Calculated properties

## tetragonal CuSnO2 (space group #129)
LDA results
unit cell volume: 107.8 Å³
number of formula units Z: 2

## chalcopyrite ZnGeP2 (space group #122)
PBE results
unit cell volume: 329.0 Å³
number of formula units Z: 4